Formula  Symmetry  Method  Result
LaNiO2  P4/mmm  optB88-vdW  unit cell volume 52.76 Å³; number of atoms in the cell 4
lanthanum gallate  #74  DFT-r2SCAN  unit cell volume 235.8 Å³; number of formula units Z 4